Computed values

crystal  symmetry  method  result
LaIr2GaSn  P4/nmm  r2SCAN  states at Fermi level with spin-orbit coupling 0.66 per eV per atom
Bi2Ta6O19  P63/mcm  r2SCAN  states at Fermi level with spin-orbit coupling 0.011 per eV per atom
Rb7Au4Br  Cm  r2SCAN  states at Fermi level with spin-orbit coupling 0.59 per eV per atom
Pd2PtAl3  P4/mmm  r2SCAN  states at Fermi level with spin-orbit coupling 0.30 per eV per atom
Ta2V3Si  R-3m  r2SCAN  states at Fermi level with spin-orbit coupling 0.85 per eV per atom; cohesive energy with spin-orbit coupling 5.96 eV/atom
La2PtGa  P21/m  r2SCAN  states at Fermi level with spin-orbit coupling 0.78 per eV per atom
Pd6Ag5Au  Cmmm  r2SCAN  states at Fermi level with spin-orbit coupling 0.40 per eV per atom
TaCo2Cu  I4/mmm  r2SCAN  states at Fermi level with spin-orbit coupling 0.52 per eV per atom; cohesive energy with spin-orbit coupling 5.24 eV/atom